Calculated properties

DFT-r2SCAN predicts that ZnPd2Mg2 [Immm] has a nearest neighbours (Pd–Zn) of 2.50 Å and a nearest neighbours (Mg–Pd) of 2.72 Å.
DFT-r2SCAN predicts that W2NbTa [Fm-3m] has a density of states within about 0.4 eV of the Fermi level of 0.750 states/eV per atom.